DFT results

- GaSnON (Pca2_1, #29), for T = 600 K: r²SCAN+rVV10 median vg (heat carriers, highest-κ direction) 2.5 km/s, median τph (heat carriers, highest-κ direction) 37 ps
- α-quartz SiO2 (P3221): DFT (r2SCAN) (remark: signs depend on the cell's orientation) r11 -0.28 pm/V, r41 -0.07 pm/V
- barium gold tin sulfide BaAu2SnS4 (C222_1, #20), Bi on the Sn site, on 1 of 4 sublattice sites: optB88-vdW substitution energy E_sub 1.0 eV
- B-tantala, B on the Ta site, optimal growth conditions for forming the defect: r²SCAN with HSE06 band edges formation energy at the VBM for charge state +4 0.12 eV, formation energy at the VBM for charge state +3 0.31 eV, formation energy at the VBM for charge state +2 1.43 eV, formation energy at the VBM for charge state +1 2.58 eV, formation energy at the VBM for charge state -1 5.86 eV, formation energy at the VBM for charge state -2 7.04 eV
- RbKTl2BrCl3 (Pm, #6): hybrid DFT (HSE06) atomic volume 36 A^3/atom
- cesium plutonium tin bromide CsPuSn2Br8 (P-1, #2): r²SCAN+rVV10 atomic volume 37 A^3/atom
- BaBi(SeO3)2Cl (Cmc2_1, #36): DFT (r2SCAN) Kurtz–Perry effective second-harmonic generation coefficient dKP 2.81 pm/V, maximum SHG coefficient d for parallel pump and harmonic polarizations 6.56 pm/V, Miller's rule coefficient Δ 0.105 pm/V
- AlB2-type molybdenum diboride: DFT (r2SCAN) ε′(633 nm) -26, imaginary part of the relative permittivity at 633 nm 29
- palladium copper silver antimonide Pd6Cu3AgSb2 (Cm, #8): hybrid DFT (HSE06) electronic DOS in a window of about ±0.4 eV centered on the Fermi energy 0.284 states/eV per atom
- C13H10N4O4 (P-1, #2): r²SCAN+rVV10 shifted to the HSE06 gap theoretical absorption threshold measured from the band-gap energy 0.03 eV, direct absorption edge (α = 10 μm⁻¹) 2.79 eV, 589 nm absorption coefficient due to k-conserving transitions 0.00 per μm, ideal solar cell efficiency for a 0.5 μm thick absorber with direct absorption only 7.8 %
- titanium iron rhodium boride Ti2FeRh5B2 (P4/mbm, #127): DFT (r2SCAN) ρλ product along the least favorable axis 57.3 ×10⁻¹⁶ Ω m², spin polarization of the current -26 %
- LiAl2AsS2 (I-4m2), P on S's site: the study of a defect (r²SCAN+rVV10, against HSE06's band edges) defect formation energy at mid-gap under the most favorable growth conditions 1.27 eV
- strontium lanthanum gold silicide SrLaAuSi3 (Fmmm, #69): DFT (r2SCAN) ρ 6.14 g/cc, decomposition energy ΔEd (compound minus competing phases) 0 meV per atom, cohesive energy Ec 4.66 eV/atom, density of states at the Fermi energy 0.42 per eV per atom
- Zr2NiPdCu2Al2 (P-4m2, #115): DFT (r2SCAN) ħω_p 3.50 eV, rms band velocity at the Fermi level 4.39 ×10⁵ m/s, ρλ 18.4 ×10⁻¹⁶ Ω m², ωp,min 3.44 eV, maximum plasma energy ħω_p 3.52 eV, resistivity × MFP along the best axis 18.1 ×10⁻¹⁶ Ω m²
- MgAlO(PO4) (P2_1/c, #14), free carriers (electrons): r²SCAN+SOC 600 K Seebeck coefficient when doped to 1e+18 carriers per cubic centimeter -493 uV/K, 600 K Seebeck coefficient when doped to 1e+19 carriers per cubic centimeter -297 uV/K, 600 K Seebeck coefficient when doped to 1e+20 carriers per cubic centimeter -124 uV/K
- intermetallic Cs4AgBi (C2/c, #15): DFT (r2SCAN) average Bader volume per Cs atom 46.8 Å^3, average Bader volume per Ag atom 45.0 Å^3, average Bader volume per Bi atom 83.2 Å^3
- potassium terbium bismuth telluride K3TbBi2Te6 (C2/m, #12): r²SCAN+rVV10 atomic volume 36 A^3/atom
- sodium silver rhenium oxide NaAgRe2O8 (C2/m, #12): r²SCAN+rVV10 m*h,a 2.8 mₑ, effective mass of holes in the b direction 5.7 mₑ, mh* (⊥ ab plane) 49 mₑ
- Sr5Cr3F19 (P1): r²SCAN+U Bader partial charge averaged over Sr sites 1.75 e, Bader partial charge averaged over Cr sites 2.05 e, Bader partial charge averaged over F sites -0.78 e
- Sr2SiGeN4 (I-4, #82): DFT-PBEsol conduction-band effective mass 0.32 mₑ
- rutile HfO2 (P42/mnm): DFT (r2SCAN) lowest zone-centre optic mode frequency (negative when imaginary) 99.78 cm-1, lattice thermal conductivity (κxx + κyy + κzz)/3 at room temperature 27.24 W/(m·K), 300 K lattice thermal conductivity (LTC) transverse to the c axis 23.28 W/(m·K), lattice thermal conductivity κL along c at room temperature 35.17 W/(m·K), Tr(κL)/3 at room temperature with zero isotopic mass variance 27.41 W/(m·K) [experiment: HfO2 (phase not stated): thermal conductivity = 1.73 W/(m K) (ceramic, density 9.0 g/cm3), thermal conductivity = 1.67 W/(m K) (311 K)]
- Cu2MnGeS4(120) (Pmn2_1, #31), terminated by CuS over MnS and S: DFT (r2SCAN) Cu surface-atom displacement along the outward normal, referenced to the slab center -0.55 Å, S surface-atom displacement along the outward normal, referenced to the slab center 0.00 Å
- iridium tin boride Ir6Sn5B2 (P-62m, #189), valence-band holes: r²SCAN+SOC (remark: The undoped crystal's own electrons and holes change the coefficient by 10 μV/K or more up to 10²¹ per cm³ at 300 K, up to 10²¹ at 600 K and up to 10²¹ at 900 K, and the second set's often at heavier doping and lower temperature too. Those values, of which some even have their sign reversed, hang on the overlap, and on giving electrons and holes the same relaxation time. r2SCAN can close a real gap. HSE06 gives these bands no gap) 300 K Seebeck coefficient when doped to 1e+18 carriers per cubic centimeter -4 uV/K, 300 K Seebeck coefficient when doped to 1e+19 carriers per cubic centimeter -4 uV/K, 300 K Seebeck coefficient when doped to 1e+20 carriers per cubic centimeter -4 uV/K, 300 K Seebeck coefficient when doped to 1e+21 carriers per cubic centimeter 7 uV/K
- nickel niobate (Pbcn, #60), for T = 300 K: r²SCAN+U upper cut-off frequency enclosing 50% of the integrated spectral thermal conductivity κ(ω) 69 cm-1, upper cut-off frequency enclosing 90% of the integrated spectral thermal conductivity κ(ω) 196 cm-1